DFT results

formula, symmetry, case, theory, HSE06 conductivity effective mass of electrons [mₑ]
Ga4As3P, "P-43m, #215", -, a thermal average over PBEsol's bands (fitted to HSE06's), 0.086
MgAl2GeN4, Pmn21, carriers: electrons, a thermal average over PBEsol's bands (fitted to HSE06's), 0.297